Calculated properties

With MS2, we obtain for wurtzite SiGe (space group P63mc, hexagonal) (under 6 GPa) a volume of 20.1 Å^3/atom. With r2SCAN+rVV10, we obtain for InN(11-20) (P63mc)/AlSb(110) (F-43m) an interface separation energy of 1.67 J/m², a shortest nearest-neighbour distance across the interface of 1.78 angstrom and a potential step due to the interface dipole of -0.182 eV. With r2SCAN + SOC, we obtain for electrons in CuAlSnSe4 (copper aluminum tin selenide) (space group I-4, tetragonal) (remark: The undoped crystal's own electrons and holes change the coefficient by 10 μV/K or more up to 10¹⁸ per cm³ at 900 K, and the second set's often at heavier doping and lower temperature too. Those values hang on the gap, and on giving electrons and holes the same relaxation time. r2SCAN usually makes a gap too narrow. HSE06 gives these bands a gap of 1.52 eV) a max. power factor/τ (Seebeck magnitude ≥ 100 μV/K, T = 300 K) of 1.8 ×10¹⁰ W/(m K² s). With r2SCAN+rVV10 with HSE06 band edges, we obtain for a substitutional Sn impurity at the In site in InGa2Sb3 (indium gallium antimonide) (space group Cc, monoclinic) (in the growth environment that most promotes this defect) a defect formation energy E^f for a mid-gap Fermi level of 0.25 eV. Calculations on O interstitial at the Er3Si5/Si interface with Er3Si5(0001) ∥ Si(111) (sheet concentration of 1.3×10¹⁴ atoms/cm²) with HSE06 (remark: another sort of site lies lower; an idealized interface; the same calculation in r2SCAN failed its lab check) yield an interface segregation energy E_seg with respect to bulk Si of -1.61 eV, a segregation energy from bulk Er3Si5 of -1.07 eV and a partition energy in Er3Si5 relative to Si of -0.54 eV. Calculations on K2CdFeF6 (potassium cadmium iron fluoride) (space group I4/mmm, tetragonal) with r2SCAN+U yield a first-neighbor distance r(Fe–F) of 1.99 angstrom, a first-neighbor distance r(Cd–F) of 2.19 angstrom and a first-neighbor distance r(K–F) of 3.00 angstrom. With r2SCAN+rVV10, we obtain for Sb2OSe2 (space group C2/m) a stiffness coefficient c46 of -8.4 GPa. Calculations on Hf3Zr4 intermetallic (space group P63/m, hexagonal) with r2SCAN yield an unscreened plasma frequency of 3.59 eV, a root-mean-square Fermi velocity of 4.04 ×10⁵ m/s, a λ × ρ_0 of 16.6 ×10⁻¹⁶ Ω m², a smallest intraband plasma frequency of 3.37 eV, a max. plasma freq. of 3.99 eV and a product of resistivity and electron mean free path along the most favourable axis of 12.6 ×10⁻¹⁶ Ω m². Calculations on As2 In5 P1 Sb2 (space group Imm2, orthorhombic) (shear strain of +2.4% between the [100] and [001] directions) with r2SCAN yield a lowest Γ-point phonon frequency excluding acoustic modes (imaginary reported as negative) of 40.09 cm-1. Calculations on La3AlC3 (lanthanum aluminum carbide) (space group Pnma, orthorhombic) with r2SCAN yield a heat of formation of -0.18 eV/atom. Calculations on Zn4InGaO7 (zinc indium gallium oxide) (space group P63/mmc, hexagonal) with r2SCAN + SOC yield a Seebeck coefficient S (undoped, DOS scattering, 900 K) of -810 μV/K. Calculations on zinc cyanamide (space group I-4m2, tetragonal) with an optimally tuned hybrid (PBE-based) yield a tuned short-range exact-exchange mixing parameter of 30.4 % and a Wannier function spread (tuning orbital) of 1.16 Å².